Calculations on Ga7PAs6 (R3m, No. 160) with GFN1-xTB (tight binding) yield a unit-cell volume (hexagonal axes, 42 atoms) of 999.2 Å³.